Computed values

Compound, Space group, Functional, Result
In4Al3P6As, R3m, SCAN+rVV10, cell volume per atom 23.5 A^3/atom
SrSn2Sb2, R-3m, MACE-MPA-0 (machine-learned potential), formation energy per atom -0.40 eV per atom